According to HSE06, the point defect Bi(Sc) in Bi1 O6 Sc1 Sr2 [P2_1/c, no. 14] (remark: further charges may be stable) has a (2+/0) level relative to the valence band maximum of 2.11 eV and a (2+/0) level's depth below the conduction band minimum of 1.60 eV.
According to r2SCAN, Ag1 Ba2 In3 Zn4 [P-4m2, no. 115] has an Ag–Zn nearest-neighbor distance of 2.73 Å, a Zn–In nearest-neighbor distance of 2.73 Å and a Ba–Zn nearest-neighbor distance of 3.62 Å.